First-principles data

Crystal, Symmetry, System, Method, Remark, Result
CsRb2CdH5, I4/mcm, rubidium-on-cesium antisite defect, r2SCAN with HSE06 band edges, -, (+2/0) thermodynamic transition level above the valence band edge 0.92 eV; (+2/0) thermodynamic transition level below the conduction band edge 2.86 eV
BaLa2ZnO5, I4/mcm, "O vacancy, site 4c at 0 0 0", HSE06, further charges may be stable, (+2/0) thermodynamic transition level above the valence band edge 3.03 eV; (+2/0) thermodynamic transition level below the conduction band edge 1.63 eV
baddeleyite (ZrO2), -, carbon substitutional on oxygen next to an oxygen vacancy, r2SCAN, C_O–v_O(+8) is lower with its parts further apart; the host may rearrange around C_O–v_O(+8); C_O–v_O(+8) may not be converged; C_O–v_O(+6) may not be converged, (+8/+6) thermodynamic transition level above the valence band edge 0.59 eV
Cd2SeS, P-4m2, selenium self-interstitial, r2SCAN+rVV10 with HSE06 band edges, -, (+2/+1) thermodynamic transition level above the valence band edge 0.21 eV; (+2/+1) thermodynamic transition level below the conduction band edge 1.55 eV; (+1/0) thermodynamic transition level above the valence band edge 0.50 eV; (+1/0) thermodynamic transition level below the conduction band edge 1.26 eV
BeSiP2, I-42d, interstitial P, HSE06, further charges may be stable, (+1/-1) thermodynamic transition level above the valence band edge 1.28 eV; (+1/-1) thermodynamic transition level below the conduction band edge 0.60 eV
amorphous Al2SiO5, -, "In on Al's site, mean over sites", HSE06, this method failed its lab check; a learned potential made the glass; HSE06 spreads holes too much in silica; the carrier often lies away from the defect, (+1/0) thermodynamic transition level above the valence band edge 0.64 eV; (+1/0) thermodynamic transition level below the conduction band edge 5.10 eV
4H-SiC, P6_3mc, aluminum substitutional on silicon next to a fluorine substitutional on carbon, r2SCAN, -, (+2/0) thermodynamic transition level above the valence band edge 1.06 eV
GaAl2N3, Cm, "carbon substitutional on nitrogen, site 2a at 0.85 0 0.82", r2SCAN with HSE06 band edges, -, (0/-1) thermodynamic transition level above the valence band edge 1.64 eV; (0/-1) thermodynamic transition level below the conduction band edge 3.05 eV
alpha-V2O5, Pmmn, interstitial H, r2SCAN+rVV10 with HSE06 band edges, -, (+1/0) thermodynamic transition level above the valence band edge 2.46 eV; (+1/0) thermodynamic transition level below the conduction band edge 0.80 eV
SrMg2Bi2, P-3m1, magnesium self-interstitial, r2SCAN+rVV10 with HSE06 band edges, further charges may be stable, (+2/+1) thermodynamic transition level above the valence band edge 0.45 eV; (+2/+1) thermodynamic transition level below the conduction band edge 0.68 eV; (+1/0) thermodynamic transition level above the valence band edge 0.74 eV; (+1/0) thermodynamic transition level below the conduction band edge 0.39 eV
BiSbTe3, P2/m, hafnium substitutional on bismuth, r2SCAN+rVV10 with HSE06 band edges, further charges may be stable, (+1/0) thermodynamic transition level above the valence band edge 0.63 eV; (+1/0) thermodynamic transition level below the conduction band edge 0.00 eV
LaV3O9, P2_1/m, "fluorine substitutional on oxygen, site 4f at 0.28 0.11 0.78", HSE06, -, (+1/0) thermodynamic transition level above the valence band edge 2.05 eV; (+1/0) thermodynamic transition level below the conduction band edge 2.15 eV
C-type Sc2O3, -, nitrogen substitutional on oxygen, HSE06, -, (+4/+2) thermodynamic transition level above the valence band edge 1.30 eV; (+4/+2) thermodynamic transition level below the conduction band edge 4.39 eV; (+2/0) thermodynamic transition level above the valence band edge 1.87 eV; (+2/0) thermodynamic transition level below the conduction band edge 3.83 eV; (0/-1) thermodynamic transition level above the valence band edge 2.19 eV; (0/-1) thermodynamic transition level below the conduction band edge 3.51 eV
CaGa2O4, P21/c, "La on Ca's site, site 4e at -0.0 0.21 0.13", r2SCAN with HSE06 band edges, -, (+1/0) thermodynamic transition level above the valence band edge 4.83 eV; (+1/0) thermodynamic transition level below the conduction band edge 0.05 eV
KNaTe, Pnma, barium substitutional on potassium, HSE06, further charges may be stable, (+1/0) thermodynamic transition level above the valence band edge 2.84 eV; (+1/0) thermodynamic transition level below the conduction band edge 0.06 eV
AgCdInS3, Cm, indium vacancy, r2SCAN+rVV10 with HSE06 band edges, further charges may be stable, (+1/-1) thermodynamic transition level above the valence band edge 0.52 eV; (+1/-1) thermodynamic transition level below the conduction band edge 0.73 eV
BaMg5Bi4, P-3m1, "Mg vacancy, site 1b at 0 0 0.5", r2SCAN+rVV10 with HSE06 band edges, -, (0/-1) thermodynamic transition level above the valence band edge 0.01 eV; (0/-1) thermodynamic transition level below the conduction band edge 0.58 eV; (-1/-2) thermodynamic transition level above the valence band edge 0.03 eV; (-1/-2) thermodynamic transition level below the conduction band edge 0.56 eV
Tm4O4(BO3)Cl, P2_1/c, "nitrogen substitutional on oxygen, site 4e at 0.27 0.11 0.96", HSE06, 4f levels left out, (+2/+1) thermodynamic transition level above the valence band edge 1.13 eV; (+2/+1) thermodynamic transition level below the conduction band edge 5.40 eV; (+1/0) thermodynamic transition level above the valence band edge 1.57 eV; (+1/0) thermodynamic transition level below the conduction band edge 4.96 eV; (0/-1) thermodynamic transition level above the valence band edge 2.37 eV; (0/-1) thermodynamic transition level below the conduction band edge 4.16 eV
La3CuGeS7, P6_3, copper vacancy, HSE06, -, (+1/-1) thermodynamic transition level above the valence band edge 0.37 eV; (+1/-1) thermodynamic transition level below the conduction band edge 2.33 eV
ferroelectric orthorhombic HfO2, -, tungsten substitutional on hafnium, r2SCAN, some electrons of W_Hf(-4) may be the host's own; some electrons of W_Hf(-6) may be the host's own; W_Hf(-6) may not be converged; the host may rearrange around W_Hf(-6), (-4/-6) thermodynamic transition level above the valence band edge 4.98 eV
diamond cubic Si, Fd-3m, interstitial Ni, HSE06, at or just beyond a band edge in HSE06, (+1/0) thermodynamic transition level above the valence band edge -0.02 eV; (+1/0) thermodynamic transition level below the conduction band edge 1.16 eV
Ca4Al2Si2O11, C2, B on Si's site, r2SCAN with HSE06 band edges, -, (+1/0) thermodynamic transition level above the valence band edge 0.41 eV; (+1/0) thermodynamic transition level below the conduction band edge 6.16 eV; (0/-1) thermodynamic transition level above the valence band edge 1.08 eV; (0/-1) thermodynamic transition level below the conduction band edge 5.48 eV
beta-Ga2O3, C2/m, calcium substitutional on gallium next to an oxygen vacancy, PBE0, -, (+3/+2) thermodynamic transition level above the valence band edge 0.68 eV; (+2/+1) thermodynamic transition level above the valence band edge 0.75 eV; (+1/-1) thermodynamic transition level above the valence band edge 3.40 eV
orpiment (As2S3), P21/c, "Se on As's site, site 4e at 0.1 0.31 0.23", r2SCAN+rVV10 with HSE06 band edges, -, (+1/0) thermodynamic transition level above the valence band edge 1.20 eV; (+1/0) thermodynamic transition level below the conduction band edge 1.52 eV; (0/-1) thermodynamic transition level above the valence band edge 1.46 eV; (0/-1) thermodynamic transition level below the conduction band edge 1.26 eV